Simulation summary

When Co4Mn3Pd (P-4m2) is calculated with PET-OMat-S (machine-learned potential), the cell volume V (8 atoms) is 95.23 Å³.

When C3Pa2U2 (C2/m) is calculated with r2SCAN, the cell volume V (Z = 2) is 242.5 Å³.

We ran r2SCAN on AcCrO4F (C2/m) and found that its cell volume V is 519.1 Å³ and its number of atoms in the cell is 28.

We ran PBEsol on B2LaN2Pt2Y (P4mm) and found that its cell volume V (Z = 1) is 108.3 Å³ and its volume per atom is 13.54 Å³.

When Zn2Al3CrO8 (R-3m) is calculated with r²SCAN+U, the cell volume V (hexagonal axes) is 405.3 Å³, the number of formula units Z is 3 and the volume per atom is 9.650 Å³.

When AgGaSeTe (R3m) is calculated with optB88-vdW, the cell volume V (hexagonal axes, 12 atoms) is 314.8 Å³.

When NOTi2 (P4/mmm) is calculated with r2SCAN, the cell volume V is 38.24 Å³, the number of formula units Z is 1 and the volume per atom is 9.560 Å³.

When ordered TiTa0.5Nb0.5Ru2 (Pmmm) is calculated with PET-MAD-S 1.6 (machine-learned potential), the cell volume V is 122.4 Å³ and the number of atoms in the cell is 8.

We ran PBEsol on CaMg2Bi2 (P-3m1) and found that its cell volume V is 147.5 Å³, its number of formula units Z is 1 and its volume per atom is 29.50 Å³.

When BaCo2GeO6 (C2/m) is calculated with r²SCAN+U, the cell volume V is 762.6 Å³, the number of atoms in the cell is 60 and the volume per atom is 12.71 Å³.

When CdSn4Se5 (I4/m) is calculated with r2SCAN, the cell volume V (Z = 2) is 532.5 Å³ and the volume per atom is 26.62 Å³.

We ran PBEsol on AgZn2InSe4 (I-42m) and found that its cell volume V is 395.9 Å³, its number of formula units Z is 2 and its volume per atom is 24.75 Å³.

We ran PBEsol+U on MgZn2NiO4 (Cmmm) and found that its cell volume V is 145.2 Å³ and its number of formula units Z is 2.

When O8Ta2ThZn (P2) is calculated with r2SCAN, the cell volume V is 152.4 Å³ and the number of atoms in the cell is 12.

When Ca4LaSr3 (Im-3m) is calculated with r2SCAN, the cell volume V (16 atoms) is 741.6 Å³ and the volume per atom is 46.35 Å³.

We ran PBEsol on CdO7Si2Zr (C2) and found that its cell volume V is 271.8 Å³ and its number of atoms in the cell is 22.